DFT results

DFT-PBEsol predicts that Li2Nb2SeS5 in Cm has an enthalpy of formation of -1.1 eV per atom.
r2SCAN+rVV10 and r2SCAN predicts that Ba3Ca3As4P2 in P-62m, No. 189 has a k²_max (thickness-shear mode) of 3.3 %, a largest effective e31 of a substrate-clamped film of 0.37 C/m2 and a highest figure of merit for piezoelectric energy harvesting of 1.4 GPa.